Rb2MnH5 (P4/mmm) was studied in r2SCAN, where its single-axis rms displacement u_rms (Rb, 298 K) equals 0.166 Å, its single-axis rms displacement u_rms (Mn, 298 K) equals 0.121 Å and its single-axis rms displacement u_rms (H, 298 K) equals 0.191 Å.
Within r2SCAN+U, MnO2 (Fd-3m) is found to have a single-axis rms displacement u_rms (Mn, 298 K) of 0.059 Å and a single-axis rms displacement u_rms (O, 298 K) of 0.069 Å.
Ti2Ni2Sn (P42/mnm, No. 136) was studied in r2SCAN, where its single-axis rms displacement u_rms (Ti, 298 K) equals 0.073 Å, its single-axis rms displacement u_rms (Ni, 298 K) equals 0.072 Å and its single-axis rms displacement u_rms (Sn, 298 K) equals 0.069 Å.
Within r2SCAN, Sr3DyRhO6 (R-3c) is found to have a single-axis rms displacement u_rms (Sr, 298 K) of 0.074 Å, a single-axis rms displacement u_rms (Dy, 298 K) of 0.062 Å, a single-axis rms displacement u_rms (Rh, 298 K) of 0.055 Å and a single-axis rms displacement u_rms (O, 298 K) of 0.081 Å.
Within r2SCAN, YP5 (P21/m, No. 11) is found to have a single-axis rms displacement u_rms (Y, 298 K) of 0.080 Å and a single-axis rms displacement u_rms (P, 298 K) of 0.084 Å.
Within r2SCAN, MgAs4 (P41212) is found to have a single-axis rms displacement u_rms (Mg, 298 K) of 0.123 Å and a single-axis rms displacement u_rms (As, 298 K) of 0.096 Å.
Within r2SCAN, La5O2NS4 (C2/m) is found to have a single-axis rms displacement u_rms (La, 298 K) of 0.078 Å, a single-axis rms displacement u_rms (O, 298 K) of 0.089 Å, a single-axis rms displacement u_rms (N, 298 K) of 0.088 Å and a single-axis rms displacement u_rms (S, 298 K) of 0.091 Å.
Within r2SCAN, WMn2B4 (Immm) is found to have a single-axis rms displacement u_rms (W, 298 K) of 0.045 Å, a single-axis rms displacement u_rms (Mn, 298 K) of 0.052 Å and a single-axis rms displacement u_rms (B, 298 K) of 0.060 Å.
Within r2SCAN+rVV10, CsCeCuS3 (Cmcm, No. 63) is found to have a single-axis rms displacement u_rms (Cs, 298 K) of 0.135 Å, a single-axis rms displacement u_rms (Ce, 298 K) of 0.087 Å, a single-axis rms displacement u_rms (Cu, 298 K) of 0.116 Å and a single-axis rms displacement u_rms (S, 298 K) of 0.099 Å.
WGe2 (Pnma, No. 62) was studied in r2SCAN, where its single-axis rms displacement u_rms (W, 298 K) equals 0.048 Å and its single-axis rms displacement u_rms (Ge, 298 K) equals 0.060 Å.
Within r2SCAN, NaY3SiS7 (P63, No. 173) is found to have a single-axis rms displacement u_rms (Na, 298 K) of 0.094 Å, a single-axis rms displacement u_rms (Y, 298 K) of 0.090 Å, a single-axis rms displacement u_rms (Si, 298 K) of 0.080 Å and a single-axis rms displacement u_rms (S, 298 K) of 0.087 Å.
Within r2SCAN+U, BaSr4Fe5O15 (P4/mmm, No. 123) is found to have a single-axis rms displacement u_rms (Ba, 298 K) of 0.064 Å, a single-axis rms displacement u_rms (Sr, 298 K) of 0.076 Å, a single-axis rms displacement u_rms (Fe, 298 K) of 0.057 Å and a single-axis rms displacement u_rms (O, 298 K) of 0.089 Å.